RbGe3As3 (space group Pnma), (001) surface
functional: r2SCAN+rVV10
surface ionisation energy: 2.9 eV